{"compound": "GeLi2S3", "space_group": "No. 36", "method": "DD-RSH-CAM with spin-orbit coupling", "theoretical difference between the lowest direct and fundamental band gaps (E_dir − E_g) in DD-RSH-CAM [eV]": 0.26}
{"compound": "CaO6SnTi2", "space_group": "No. 38", "method": "DD-RSH-CAM with spin-orbit coupling", "theoretical difference between the lowest direct and fundamental band gaps (E_dir − E_g) in DD-RSH-CAM [eV]": 0.00}
{"compound": "CuSi2P3", "space_group": "Cc", "method": "DD-RSH-CAM with spin-orbit coupling", "theoretical difference between the lowest direct and fundamental band gaps (E_dir − E_g) in DD-RSH-CAM [eV]": 0.00}